Simulation summary

crystal; space group; method; lowest zone-center optical phonon frequency (negative if imaginary) [cm⁻¹]
intermetallic VMo; Imma; MACE-MPA-0 (machine-learned potential); 185.7